Calculated properties

We ran r2SCAN+U on KCoO2 [Pna21] and found that its incompressibility is 62 GPa.